Simulation summary

Q: What does r2SCAN+rVV10 give for HfTeO5 (space group C2/c)?
A: The volume of the unit cell is 347.2 Å³ and the number of formula units Z is 4.

Task: estimate the PBE result for trigonal PtPdPI (space group #156).
Answer: conventional cell volume 81.33 Å³ and number of atoms in the cell 4

Task: estimate the PBEsol result for InGaPSb (space group Pmm2).
Answer: conventional cell volume (8 atoms) 214.1 Å³

Q: What does SCAN give for orthorhombic ordered Sn0.5Si0.5O2 (space group #65)?
A: The unit cell volume (12 atoms) is 118.0 Å³ and the volume per atom is 9.834 Å³.